Within PBE+D3(BJ), a 2D sheet of BiSb3Se2Te4 (space group Cm, No. 8) (1L) is found to have a cleavage energy of 0.4 J/m². Within LDA, a 2D sheet of antimony trisulfide (Sb2S3) (space group Pnma, No. 62) (1L) is found to have a cleavage energy of 0.5 J/m².